{"compound": "AlIn2N4Y", "space_group": "P-42m", "method": "PBEsol", "lowest q = 0 optical phonon frequency ν_opt (minus sign if imaginary) [cm-1]": 118.2}